When Al1 Ge2 Hf1 Ta4 (I4/mcm, #140) is calculated with r2SCAN, the cell volume (32 atoms) is 548.5 Å³.
When Pb1 S1 Sn4 Te4 (I4/mmm, #139) is calculated with rev-vdW-DF2, the cell volume (Z = 2) is 652.4 Å³.
We ran r2SCAN on Ca2 O11 Pb3 Si3 (P-6, #174) and found that its cell volume is 868.7 Å³ and its number of formula units Z is 3.
When Mg1 Mn1 Se6 Ta2 (P3, #143) is calculated with r²SCAN+rVV10, the cell volume (60 atoms) is 1310 Å³ and the volume per atom is 21.83 Å³.
When Al1 Cu1 Mg2 Se4 (I-42m, #121) is calculated with AM05, the cell volume (16 atoms) is 381.5 Å³ and the volume per atom is 23.84 Å³.
We ran PBEsol on F6 Mn1 Na2 (Fm-3m, #225) and found that its cell volume (Z = 4) is 449.0 Å³ and its volume per atom is 12.47 Å³.
When InVO4 (Cmcm) is calculated with r2SCAN, the cell volume is 326.6 Å³, the number of formula units Z is 4 and the volume per atom is 13.61 Å³.
When Ag7 Br12 Rb1 (Im-3, #204) is calculated with r²SCAN+rVV10, the cell volume is 1072 Å³ and the number of atoms in the cell is 40.
When Cd2STe (Cm) is calculated with PBEsol, the cell volume (8 atoms) is 192.8 Å³.
When Cl1 Rh1 S1 (Pmmn, #59) is calculated with r²SCAN+rVV10, the cell volume (6 atoms) is 118.0 Å³ and the volume per atom is 19.66 Å³.
When PdCo6Sn4 (P3m1) is calculated with PET-OMat-S (machine-learned potential), the cell volume (11 atoms) is 170.1 Å³.
When Ba3YIn2O4 (P21/m) is calculated with r2SCAN, the cell volume is 456.8 Å³ and the number of atoms in the cell is 20.
When Co10 Mo1 Nb1 (R-3, #148) is calculated with SevenNet-l3i5 (machine-learned potential), the cell volume (hexagonal axes, 36 atoms) is 419.6 Å³ and the volume per atom is 11.65 Å³.
When Ba1 O4 Ru1 Sr1 (I4mm, #107) is calculated with PBEsol, the cell volume (14 atoms) is 198.3 Å³ and the volume per atom is 14.16 Å³.
We ran PBEsol on MnIr2Ga (Fm-3m) and found that its cell volume (16 atoms) is 216.9 Å³.
We ran HSE06+D3 on C16H24Cl4CuN2 (C2) and found that its cell volume (Z = 2) is 1014 Å³.
We ran PET-OMat-S+D3(BJ) (machine-learned potential) on cubic Ca2Sn (Fm-3m) and found that its cell volume is 415.6 Å³, its number of atoms in the cell is 12 and its volume per atom is 34.64 Å³.
We ran r²SCAN+rVV10 on Mn1 S6 W1 Zn2 (P1, #1) and found that its cell volume (Z = 8) is 1492 Å³.
We ran PET-OMAD-S (machine-learned potential) on In6 S3 Sb2 Se1 (Amm2, #38) and found that its cell volume is 582.3 Å³ and its number of formula units Z is 2.
When Cd2 Ge3 (C2/m, #12) is calculated with HSE12s, the cell volume is 211.0 Å³ and the number of formula units Z is 2.
We ran r2SCAN on Cl2 Cs1 I1 (R-3m, #166) and found that its cell volume (hexagonal axes) is 433.3 Å³, its number of atoms in the cell is 12 and its volume per atom is 36.11 Å³.
When O8 Ta2 Ti1 Y1 (C2, #5) is calculated with PBE, the cell volume is 280.1 Å³ and the number of atoms in the cell is 24.
When C1 Ge7 (Pmm2, #25) is calculated with HSE06, the cell volume (8 atoms) is 158.0 Å³ and the volume per atom is 19.75 Å³.
When O8 V3 W1 (Cmmm, #65) is calculated with r2SCAN, the cell volume (Z = 2) is 246.7 Å³.